DFT results

hybrid DFT (HSE06) predicts that Cd2SnPbGe2P2As2 (P1) has a conventional cell volume (Z = 1) of 244.9 Å³ and a volume per atom of 24.49 Å³. DFT (PBEsol) predicts that hexagonal Al2Be3Si6O18 (P6/mcc) has a conventional cell volume of 683.2 Å³ and a number of atoms in the cell of 58. PET-OMat-S (machine-learned potential) predicts that tetragonal SnV2 (I4/mmm) has a unit cell volume (Z = 2) of 95.80 Å³. r2SCAN+rVV10 gives monoclinic TiZnSb2O6 (P2/c) a volume of the conventional unit cell of 536.0 Å³ and a number of formula units Z of 4. DFT (PBEsol) predicts that orthorhombic Sn2CN4 (Aea2) has a unit cell volume of 526.9 Å³ and a number of formula units Z of 4. SOGGA gives monteponite (CdO) a volume of the unit cell of 103.5 Å³, a number of formula units Z of 4 and a volume per atom of 12.94 Å³. MACE-MPA-0 (machine-learned potential) gives orthorhombic AgPt3 (Cmmm) a cell volume of 127.1 Å³ and a number of atoms in the cell of 8. r2SCAN+rVV10 gives TlPtF3 (Pm-3m) a volume of the conventional unit cell (5 atoms) of 80.18 Å³. DFT (r2SCAN) predicts that rhombohedral Au4PdY (R3m) has a unit cell volume (hexagonal axes, Z = 3) of 341.1 Å³ and a volume per atom of 18.95 Å³. r2SCAN+U gives orthorhombic ZnFeO4B (Pmc2_1) a volume of the unit cell of 271.6 Å³ and a number of formula units Z of 4. PET-OMat-S (machine-learned potential) predicts that AgCs2SbBr6 double perovskite (Fm-3m) has a volume of the conventional unit cell (Z = 4) of 1472 Å³ and a volume per atom of 36.81 Å³. PET-OMat-S (machine-learned potential) gives TiNbCo5Pt (Pmm2) a unit cell volume of 99.58 Å³ and a number of formula units Z of 1. PET-OMat-S (machine-learned potential) gives trigonal In4N3As (P3m1) a cell volume V (Z = 1) of 151.0 Å³. PET-OMat-S+D3(BJ) (machine-learned potential) predicts that monoclinic La4TeSe3S2 (Pm) has a cell volume V (10 atoms) of 316.1 Å³. DFT (PBEsol) predicts that tetragonal CoCuLaGe2 (I-4m2) has a cell volume V (Z = 2) of 171.8 Å³. DFT (r2SCAN) predicts that orthorhombic GaHf3N (Cmcm) has a cell volume of 326.4 Å³ and a number of atoms in the cell of 20. DFT (PBE) predicts that orthorhombic Sn2Ag5Pd (Pmm2) has a conventional cell volume (Z = 1) of 150.4 Å³. PET-OMat-S (machine-learned potential) gives BaCaLuAsO6 (P42/mmc) a cell volume V of 262.3 Å³, a number of formula units Z of 2 and a volume per atom of 13.12 Å³. PET-OMAD-S (machine-learned potential) gives trigonal Nb2C (P-3m1) a cell volume V (Z = 1) of 41.50 Å³. rev-vdW-DF2 predicts that AgGaSeTe (Cm) has a cell volume of 184.5 Å³ and a number of atoms in the cell of 8. DFT (PBEsol) predicts that tetragonal Au4Nb (I4/m) has a cell volume V of 169.5 Å³, a number of atoms in the cell of 10 and a volume per atom of 16.95 Å³. r2SCAN+rVV10 gives monoclinic C10H12F6O6 (P2_1/c) a unit cell volume (68 atoms) of 610.0 Å³ and a volume per atom of 8.970 Å³. r2SCAN+D3(BJ)+SOC gives rh-In2O3 a unit cell volume (hexagonal axes, Z = 6) of 379.4 Å³ and a volume per atom of 12.65 Å³. MACE-MPA-0 (machine-learned potential) gives monoclinic ordered Sr0.5Ca0.5Sn2 (P2/m) a unit cell volume (6 atoms) of 187.2 Å³ and a volume per atom of 31.20 Å³.